Calculated properties

Compound; Symmetry; Theory; Result
Ta2RhAu; P4/mmm; r2SCAN meta-GGA; (ρλ)_max (worst transport axis) 11.3 ×10⁻¹⁶ Ω m²
Sr2Mg6Ag3; P-62m; r2SCAN meta-GGA; (ρλ)_max (worst transport axis) 15.9 ×10⁻¹⁶ Ω m²
Ba2In4GaGe3; P-4m2; r2SCAN meta-GGA; (ρλ)_max (worst transport axis) 335 ×10⁻¹⁶ Ω m²
Ba6CuIn2N; C2/m; r2SCAN meta-GGA; "(ρλ)_max (worst transport axis) 56.6 ×10⁻¹⁶ Ω m²; transport spin polarization Pt -55 %"